Calculated properties

Q: What does PET-OMat (a learned potential that was trained on PBE), at its own relaxed structure and not DFT's give for ScMn2 Laves phase?
A: The cell volume (12 atoms) is 168.5 Å³ and the volume per atom is 14.04 Å³.

Q: What does HSE06 hybrid DFT give for LiLa2SbO6 (P2_1/c, #14)?
A: The cell volume (20 atoms) is 258.0 Å³ and the volume per atom is 12.90 Å³.

Q: What does r2SCAN+D3(BJ) give for Hg2Zn2Se2TeS (R3m)?
A: The cell volume (hexagonal axes) is 629.0 Å³, the number of atoms in the cell is 24 and the volume per atom is 26.21 Å³.

Q: What does MACE-MPA-0 (machine-learned potential) give for ordered Ta0.25Nb0.75Co2Al (Pm-3m, #221)?
A: The cell volume (16 atoms) is 207.4 Å³.

Q: What does HSE06 hybrid DFT give for In2SnS5 (P1)?
A: The cell volume (Z = 1) is 245.7 Å³.

Q: What does GGA-PBE give for YbB6 (Pm-3m)?
A: The cell volume is 70.14 Å³ and the number of atoms in the cell is 7.

Task: estimate the GGA-PBEsol result for Li2Ga2S3Se (C2).
Answer: cell volume 327.7 Å³ and number of formula units Z 2

Task: estimate the SOGGA result for Ta5C3P2 (R-3m, #166).
Answer: cell volume (hexagonal axes, Z = 3) 378.5 Å³ and volume per atom 12.62 Å³